Calculated properties

crystal, space group, case, functional, remark, result
SnPdZr, P63mc, -, AM05, -, heat of formation -0.79 eV per atom
Ruddlesden–Popper Sr3Ti2O7, I4/mmm, -1.6% biaxial strain in the (001) plane, MACE-MPA-0 (machine-learned potential), -, ΔE vs. the undeformed cell 6.012 meV per atom; half-trace of the in-plane stress tensor (compression negative) -4.697 GPa
HfBiNd2O4, P4/mmm, -, "r2SCAN, from the optical spectrum", -, "ωp,intra 4.06 eV"
Rb2ZnGeTe4, I-42m, -, GGA-PBEsol, -, bulk modulus B 19 GPa
PdCuSe2Cl, Pnma, "temperature: 600, bands: hse06, carriers: electrons, doping: 19", strained cells' stresses (r2SCAN+rVV10), -, longitudinal modulus used as AMSET input 115 GPa
YRbO2, R-3m, (10-11) face, r²SCAN, -, surface formation energy 0.80 J m⁻²
PdRhGe2, P21/m, -, r²SCAN, "metallic, and in good metals electrons carry most of the heat", Pugh ratio (K/G) 2.64; compressional wave velocity 4.97 km/s; speed of sound (transverse waves) 2.50 km/s; average sound velocity 2.80 km/s; Debye temperature θD 334 K; theoretical minimum κL 0.89 W/(m K)
ScBaRbSi3O9, P21/c, "oxygen vacancy, Wyckoff site 4e at 0.1, 0.71, 0.0, growth conditions giving the lowest defect formation energy", r2SCAN with HSE06 band edges, further charges may be stable, energy of formation for net charge +1 with the electron chemical potential at the VBM -2.19 eV; energy of formation for net charge 0 with the electron chemical potential at the VBM 1.19 eV
PtRu2, I4/mmm, -, r²SCAN, -, DOS at the Fermi level 0.81 per eV per atom
InHg2AgSe4, I-42m, -, r2SCAN+rVV10, -, heat of formation -0.36 eV per atom
InCuTeS, Cc, conduction electrons, HSE06+SOC, -, "max. power factor/τ (Seebeck magnitude ≥ 100 μV/K, T = 600 K) 3.7 ×10¹⁰ W/(m K² s); max. power factor/τ (Seebeck magnitude ≥ 100 μV/K, T = 900 K) 8.1 ×10¹⁰ W/(m K² s)"
MoNi2Si2, P4/mbm, -, r²SCAN, -, interband ε2 averaged over 800–2500 nm 27
Bi3AlBa3, Cmce, -, r2SCAN+rVV10, -, CBM effective mass 0.54 m0
Cd5Te4S, R3m, -, HSE06+SOC, -, "σ/τ (undoped, 600 K) 0.00065 ×10¹⁸ per Ω m s; σ/τ (undoped, 900 K) 0.017 ×10¹⁸ per Ω m s"
Cs4H4SeO16S3, P1, -, r²SCAN, -, hole effective mass mh* at 3° from [100] 26 m0; hole eff. mass (2° from ab-plane normal) 44 m0
Mg2Co3O8, P-1, at 600 K, r2SCAN+U, -, median mean free path (MFP) of heat-conducting phonons 21 nm; median velocity of the phonons responsible for heat conduction 4.5 km/s; median phonon lifetime (heat-carrying modes) 4.2 ps